Simulation summary

NiPtO4 in P2/m by r²SCAN+rVV10 → unit cell volume (Z = 1) 63.42 Å³
CuPt-ordered In2SbAs by DFT-LDA → unit cell volume (hexagonal axes) 370.9 Å³, number of formula units Z 3